Simulation summary

DFT-HSE06 run on zinc cadmium tin oxide Zn4Cd2SnO8 (space group I4/mmm, #139) (remark: doubtful: the cell and its end members may not have kept one structure) finished: energy of mixing from Cd6SnO8 and Zn6SnO8 in the Fm-3m structure = 74.76 meV/atom